Computed values

BiMgIrO6 [P-31c] by DFT (r2SCAN) -> energy offset ΔE to the next same-spin valence band 0.05 eV
a-ZrO2 with a crystalline MoWC2 metal gate, interfacial oxygen 7 nm⁻² by r2SCAN with HSE06 band edges (remark: a learned potential made the glass; doubtful) -> Schottky barrier Φp 3.697 eV
MgZnSnF6 [P312] by DFT (r2SCAN) -> wavenumber of the most intense infrared band 364 1/cm, infrared intensity IIR of the strongest IR-active phonon 571 km/mol, total IR intensity 2988 km/mol, highest polar LO phonon frequency 515 1/cm
LaScPt2Zn [I-4m2] by DFT (r2SCAN) -> volume 21 Å^3/atom
Sr4SbPO [I4mm] by r2SCAN+rVV10 -> Bader volume averaged over Sr sites 20.2 Å3, Bader volume averaged over Sb sites 56.3 Å3, Bader volume averaged over P sites 45.5 Å3, Bader volume averaged over O sites 16.5 Å3
YCo3Ni2 [Cmmm], (221) slab by DFT (r2SCAN) -> workfunction 4.0 eV
ScZnGa4 [Immm] by DFT (r2SCAN) -> optical absorption per unit volume of a small spherical particle in water between 400 and 700 nm 8.1 μm²/μm³, optical absorption per unit volume of a small spherical particle in water between 700 and 1350 nm 2.8 μm²/μm³
α-B [R-3m], at 300 K by DFT (r2SCAN) -> κL,a 89 W m⁻¹ K⁻¹, lattice contribution to the b-axis thermal conductivity 89 W m⁻¹ K⁻¹, lattice thermal conductivity along the c axis 170 W m⁻¹ K⁻¹ [experiment: B (rhombic): thermal conductivity 27.4 W/(m K) (298 K); B (β, R-3m): thermal conductivity 0.27 W/(cm K) (single crystal, 290 K, averaged over crystal directions)]
CaCu9Zn2 [I41/amd] by DFT (r2SCAN) -> ωp 4.68 eV, rms electron group velocity at EF 6.37 ×10⁵ m/s, product of resistivity and mean free path 15.5 ×10⁻¹⁶ Ω m², plasma frequency along the direction where it is lowest 4.32 eV, largest principal plasma frequency 5.33 eV, product of resistivity and electron mean free path along the most favourable axis 12.5 ×10⁻¹⁶ Ω m²
Zn3GaCr8S16 [R3m] by DFT (r2SCAN) (remark: without LO-TO splitting) -> highest optical phonon frequency at Γ 391 1/cm
KCe(SO4)2·H2O [P21/c] by r2SCAN+U -> saturation magnetization 0.059 T
Zr2Pt2AlSb [I-42d], mobile holes (h⁺) by r2SCAN + SOC (remark: The undoped crystal's own electrons and holes change the coefficient by 10 μV/K or more up to 10¹⁸ per cm³ at 900 K, and the second set's often at heavier doping and lower temperature too. Those values hang on the gap, and on giving electrons and holes the same relaxation time. HSE06 gives these bands a gap of 1.33 eV) -> 600 K Seebeck coefficient when doped to 1e+18 carriers per cubic centimeter 705 μV K⁻¹, 600 K Seebeck coefficient when doped to 1e+19 carriers per cubic centimeter 507 μV K⁻¹, 600 K Seebeck coefficient when doped to 1e+20 carriers per cubic centimeter 310 μV K⁻¹, 600 K Seebeck coefficient when doped to 1e+21 carriers per cubic centimeter 128 μV K⁻¹
C6H2F4O2 [P21/c], 1.5 GPa by r2SCANh -> computed Eg (direct) 4.109 eV
Sc3C2 [P-3m1] by RPA@r2SCAN -> enthalpy of formation -0.6 eV per atom
Ba4HfTi3O12 [I4mm] by DFT (r2SCAN) -> principal component of the electric field gradient at the barium site 2.25 ×10²¹ V/m², barium electric field gradient (EFG) asymmetry parameter 0.85, unsigned quadrupole coupling constant (QCC) of Ba 12.8 MHz, highest NQR transition frequency for Ba 7.14 MHz, principal component of the electric field gradient at the hafnium site 5.03 ×10²¹ V/m², hafnium electric field gradient (EFG) asymmetry parameter 0.00
Ni5GaSb [P4/mmm] by DFT (r2SCAN) -> incompressibility 169 GPa
topaz-type Al2GeO4F2, antisite O on the F sublattice (O_{F}), optimal growth conditions for forming the defect by r2SCAN with HSE06 band edges (remark: further charges may be stable) -> defect formation energy at mid-gap 1.35 eV
CH7F5N6O2S [P-1] by hybrid DFT (HSE06) -> computed band-gap energy 5.1 eV
Nb2MnB2 [Immm] by DFT (r2SCAN) -> enthalpy of formation -0.6 eV per atom
Ta2SnSe4 [Imm2], +3.6% equibiaxial strain in (100), other strain components zero by DFT (PBEsol) -> N(E) within ~0.2 eV of EF 0.390 states/eV per atom, strain energy per atom 20.63 meV per atom, mean biaxial stress (tension positive) 3.708 GPa
Pb4Zr3TiO12 [Pm], mobile holes (h⁺) by r2SCAN + SOC -> 600 K Seebeck coefficient when doped to 1e+18 carriers per cubic centimeter 640 μV K⁻¹, 600 K Seebeck coefficient when doped to 1e+19 carriers per cubic centimeter 442 μV K⁻¹, 600 K Seebeck coefficient when doped to 1e+20 carriers per cubic centimeter 250 μV K⁻¹, 600 K Seebeck coefficient when doped to 1e+21 carriers per cubic centimeter 98 μV K⁻¹
CuAuF4 [P-1] by DFT (r2SCAN) -> Pugh's ratio B/G 2.18, longitudinal acoustic velocity 3.04 km/s, shear wave velocity 1.62 km/s, average sound velocity 1.81 km/s, Debye temperature 224 K, minimum lattice thermal conductivity κ_min 0.60 W m⁻¹ K⁻¹
C6H26As2Mn3N8S6 [P-1] by r2SCAN+rVV10 -> effective valence band density of states (300 K) 7.8e+19 per cm³, energy offset ΔE to the next same-spin valence band 0.08 eV, depth of the opposite-spin valence-band top below the VBM 0.44 eV
GeV(BO3)2 [R-3] by r2SCAN+U -> ρ 4.46 g/cm³, energy relative to competing phases 38 meV per atom
MgFeGeO4 [Imma], at 300 K by r2SCAN+U -> lattice thermal conductivity κL of an individual 100 nm crystallite along the a axis 10 W m⁻¹ K⁻¹, intragrain lattice thermal conductivity along b for a grain size of 100 nm 12 W m⁻¹ K⁻¹, intragrain lattice thermal conductivity along c for a grain size of 100 nm 9.9 W m⁻¹ K⁻¹
PbMgSnSe3 [P3m1] by DFT (PBEsol) -> ρ 6.458 g/cm³, nearest-neighbor distance averaged over all atoms 2.882 Å, length of lattice vector a 4.134 Å, lattice parameter c 10.20 Å, average distance between Se and its 6 nearest neighbours 2.934 Å
FeB4 [Immm] by DFT (r2SCAN) -> partial DOS of Fe 3d states at EF per eV and Fe atom 0.34, partial DOS of B 2p states at EF per eV and B atom 0.098
WMn4Al3 [P4/mmm] by DFT (r2SCAN) -> principal component of the electric field gradient at the tungsten site 5.36 ×10²¹ V/m², tungsten electric field gradient (EFG) asymmetry parameter 0.00
BaCaN [R3m] by r2SCAN+rVV10 -> unscreened Drude plasma energy 2.51 eV, minimum Drude plasma frequency over polarization directions 1.04 eV, energy of the lowest plasmon mode 7.05 eV, threshold photon energy ħω_ib for interband absorption 0.78 eV, solar absorptance of an opaque sample 73 %, luminous transmittance of a 10 nm thick film 61 %
Y3ZnAl3Sn2 [P-62m] by DFT (r2SCAN) -> principal component of the electric field gradient at the yttrium site 2.08 ×10²¹ V/m², yttrium electric field gradient (EFG) asymmetry parameter 0.32, principal component of the electric field gradient at the zinc site -1.41 ×10²¹ V/m², zinc electric field gradient (EFG) asymmetry parameter 0.00, unsigned quadrupole coupling constant (QCC) of Zn 4.17 MHz, highest NQR transition frequency for Zn 1.25 MHz
Ta4Rh5Sb5 [I-4], (312) surface, ending in Rh over Ta4Rh3Sb4 and, on the other side, ending in RhSb over Ta4Rh3Sb4 by DFT (r2SCAN) -> average surface energy 1.80 J/m², half the trace of the mean surface stress tensor (tensile positive) 2.0 N/m
CuMoF6 [I4/mmm] by r2SCAN+U -> mean Bader charge on copper atoms 1.53 e, mean Bader charge on molybdenum atoms 2.67 e, mean Bader charge on fluorine atoms -0.70 e